Simulation summary

- LaAgSb$_{2}$ [P4/nmm]: DFT (r2SCAN) cell volume per atom 26.9 Å3/atom
- Sc$_{4}$IrAl$_{12}$ [Im$\bar{3}$m]: DFT (r2SCAN) formation energy from the elements -0.55 eV atom⁻¹
- Ba$_{3}$Sc$_{2}$UO$_{9}$ [P$\bar{3}$m1]: DFT (r2SCAN) calculated lowest direct energy gap with spin–orbit effects 1.86 eV
- AgCdAsS$_{4}$ [I$\bar{4}$]: DFT (r2SCAN) cell volume per atom 23.1 Å3/atom